Simulation summary

hybrid DFT (HSE06) gives the complex formed by a Mg-on-Ga substitution and a missing As atom (Mg_Ga–v_As) in AsGa a net magnetic moment of the defect with charge +2 of 0 μB, a net magnetic moment of the defect with charge 0 of 0 μB, a net magnetic moment of the defect with charge -1 of 1 μB and a net magnetic moment of the defect with charge -2 of 0 μB.
HSE06 with spin-orbit coupling where it matters, at 300 K predicts that Mg2Ge2As3P [C2] has a HSE06 density-of-states hole mass m_dh of 0.35 m_0.
PBEsol+DMFT predicts that Co₃Se₂Sn₂ [R3̄m] has a largest lasting magnetic moment of any d shell in the paramagnetic regime of 0.249 μB and a largest instantaneous d-shell magnetic moment of 1.397 μB.
r2SCAN+U predicts that CuCoCrO4 [P4122] has a minimum Co–O interatomic distance of 1.95 Å, a minimum Cr–O interatomic distance of 1.97 Å and a minimum Cu–O interatomic distance of 1.99 Å.
DFT (r2SCAN) gives BaBiMgO₆Sr [F4̄3m] a real relative permittivity (n² − k²) at 633 nm of 2.4 and an imaginary part of the dielectric constant at a wavelength of 633 nm of 0.21.
DFT (r2SCAN) predicts that Cu₆GeZn₅ [P2/m] has an elastic stiffness constant C44 of 63.9 GPa, an elastic stiffness constant C55 of 22.5 GPa, an elastic stiffness constant C66 of 64.5 GPa, an elastic stiffness constant C15 of -7.1 GPa, an elastic stiffness constant C25 of 9.3 GPa and an elastic stiffness constant C35 of -1.9 GPa.
hybrid DFT (HSE06) gives Eu4OBr6 [P63mc] an optical permittivity ε_opt of 3.75, a real part of the refractive index of 1.94, an optical anisotropy Δn of 0.019, a sub-bandgap reflectance of 0.102 and an electronic contribution to the polarizability of 34.8 Å³ per formula unit.
r2SCAN+rVV10 predicts that Sr₂TiO₄(110)/La₂SiO₅(100) has an interfacial work of separation of 1.23 J/m2, a closest atomic contact across the interface of 2.00 Å and an interface dipole Δ of 1.22 eV.